Simulation summary

WAlO4 in C2/m
functional: PET-MAD-S 1.6 (machine-learned potential)
lowest zone-center optical phonon frequency (negative if imaginary): 162.9 cm-1